Computed values

infinite-layer CuCaO2, under biaxial strain of +2% in the (100) plane / DFT-r2SCAN / resistivity at 300 K: 7.5 μΩ cm
rocksalt hafnium monocarbide, pressurized to 16 GPa / DFT-PBEsol / resistivity at 300 K: 11.1 μΩ cm [observed: HfC (rock salt, Fm-3m) at ambient pressure: resistivity 45 μΩ cm]
B2 YRh / DFT-PBEsol (remark: doubtful) / resistivity at 300 K: 7.3 μΩ cm
rhombohedral Ti3LiP4 in No. 166 / DFT-PBEsol / resistivity at 300 K: 77.2 μΩ cm
L12 scandium trialuminide / DFT-r2SCAN / resistivity at 300 K: 6.2 μΩ cm
trigonal AlCuNi in No. 156 / DFT-r2SCAN / resistivity at 300 K: 7.8 μΩ cm
trigonal NbVCN in No. 156 / DFT-r2SCAN / resistivity at 300 K: 28.9 μΩ cm
hexagonal tantalum diboride, uniaxial strain ε = -1.2% along [11-20] / DFT-r2SCAN / resistivity at 300 K: 11.5 μΩ cm [observed: unstrained TaB2 (P6/mmm): resistivity 14 μΩ cm]
TiMo2CN2 in P-6m2 / DFT-PBEsol / resistivity at 300 K: 27.0 μΩ cm
hexagonal ZrTiN2 in No. 187 / DFT-r2SCAN / resistivity at 300 K: 20.5 μΩ cm
rocksalt titanium monocarbide in No. 225, uniaxial strain ε = -1.5% along [111] / DFT-r2SCAN / resistivity at 300 K: 11.6 μΩ cm [observed: unstrained TiC (face centered cubic, Fm-3m): resistivity 60 μΩ cm (293 K)]
orthorhombic AuLa in No. 63 / DFT-r2SCAN / resistivity at 300 K: 24.1 μΩ cm
rocksalt zirconium mononitride, uniaxial strain ε = +0.5% along [110] / DFT-PBEsol / resistivity at 300 K: 11.4 μΩ cm [observed: unstrained ZrN (rock-salt, Fm-3m): resistivity 13.6 μΩ cm (bulk, approximate)]
tetragonal TaHfC2 in No. 123 / DFT-r2SCAN / resistivity at 300 K: 18.1 μΩ cm
tetragonal Al2In2Ba in No. 139 / DFT-PBEsol / resistivity at 300 K: 17.4 μΩ cm
hexagonal Ga4ThCa in No. 191 / DFT-r2SCAN / resistivity at 300 K: 52.5 μΩ cm